At the DFT-r2SCAN level, monoclinic TaNbS5 (space group Pm) shows a volume of the unit cell (Z = 1) of 172.3 Å³ and a volume per atom of 24.62 Å³. According to MACE-MPA-0 (machine-learned potential), orthorhombic Pd2Au (space group Cmcm) has a volume of the unit cell of 196.4 Å³, a number of atoms in the cell of 12 and a volume per atom of 16.37 Å³. At the optB88-vdW level, In4SbAs3 (space group P-43m) shows a volume of the unit cell of 253.0 Å³ and a number of formula units Z of 1. At the DFT-r2SCAN level, Sc2W3N6 (space group P63/mcm) shows a volume of the unit cell (Z = 2) of 237.4 Å³. According to DFT-r2SCAN, La8In2Bi (space group C2/m) has a volume of the unit cell of 735.5 Å³ and a number of atoms in the cell of 22. According to rev-vdW-DF2, shandite Co3InSnS2 has a volume of the unit cell (hexagonal axes, 21 atoms) of 333.0 Å³ and a volume per atom of 15.86 Å³. At the DFT-r2SCAN level, hexagonal EuAg5 (space group P6/mmm) shows a volume of the unit cell (6 atoms) of 127.3 Å³. According to r²SCAN+U, orthorhombic Pu3O8 (space group Cmc21) has a volume of the unit cell of 674.1 Å³ and a number of atoms in the cell of 44. At the HSE06+D3 level, rhombohedral Li2ZrI6 (space group R-3) shows a volume of the unit cell (hexagonal axes, Z = 3) of 852.1 Å³ and a volume per atom of 31.56 Å³. At the DFT (LDA) level, orthorhombic copper aluminum telluride (space group Amm2) shows a volume of the unit cell of 189.7 Å³ and a number of atoms in the cell of 8. According to DFT-HSE06, HfFe4Zr (space group F-43m) has a volume of the unit cell of 371.4 Å³ and a number of formula units Z of 4. At the DFT-PBEsol level, RuCo5 (space group C2/m) shows a volume of the unit cell (12 atoms) of 131.3 Å³ and a volume per atom of 10.94 Å³. At the PW91 level, trigonal Sn3ZnS4 (space group P3m1) (remark: doubtful: it relaxed to a cell whose proportions differ from the given one's by over 8%) shows a volume of the unit cell (Z = 1) of 237.6 Å³. According to DFT-r2SCAN, HfSiC2 (space group R3m) has a volume of the unit cell (hexagonal axes) of 157.2 Å³ and a number of formula units Z of 3. At the r²SCAN+U level, rhombohedral ordered NiSn0.9375Ge0.0625O3 (space group R3) shows a volume of the unit cell (hexagonal axes) of 2654 Å³ and a number of atoms in the cell of 240. At the DFT-r2SCAN level, rhombohedral SrNi5In (space group R-3m) shows a volume of the unit cell (hexagonal axes, 42 atoms) of 625.0 Å³.